First-principles data

DFT (r2SCAN) gives OsRh3Be16Al4 (space group P3m1, #156) a unit cell volume (Z = 1) of 227.0 Å³.
GFN1-xTB (tight binding) predicts that TaWMo2Se8 (space group P3m1) (remark: doubtful: it relaxed to a cell whose proportions differ from the given one's by over 8%) has a unit cell volume of 232.2 Å³, a number of formula units Z of 1 and a volume per atom of 19.35 Å³.
PBEsol+D3(BJ) gives Hg2STe (space group P-4m2, #115) a unit cell volume (4 atoms) of 115.5 Å³ and a volume per atom of 28.87 Å³.
N12 predicts that PdSi (space group C2/m, #12) has a unit cell volume of 234.8 Å³ and a number of atoms in the cell of 16.
DFT-PBEsol gives PdNi3Ge4 (space group Pm, #6) a unit cell volume (Z = 1) of 110.6 Å³.
DFT-PBEsol gives RbBrF2 (space group R-3m, #166) a unit cell volume (hexagonal axes, 12 atoms) of 323.8 Å³ and a volume per atom of 26.98 Å³.
DFT (r2SCAN) predicts that hcp Co (space group P63/mmc, #194) has a unit cell volume (2 atoms) of 21.24 Å³.
DFT (r2SCAN) predicts that SrCu2O3 (space group Cmmm, #65) has a unit cell volume of 158.3 Å³ and a number of formula units Z of 2.
r²SCAN+rVV10 gives Ni3BiN (space group P63/mmc, #194) a unit cell volume (10 atoms) of 129.1 Å³.
PW91 predicts that InScN2 (space group P3m1, #156) has a unit cell volume (4 atoms) of 61.64 Å³.
hybrid DFT (HSE06) predicts that TiNb2 (space group Cmcm) has a unit cell volume (Z = 4) of 210.1 Å³ and a volume per atom of 17.51 Å³.
DFT-PBE gives AgCuO2 (space group Pmmm, #47) a unit cell volume of 53.00 Å³, a number of formula units Z of 1 and a volume per atom of 13.25 Å³.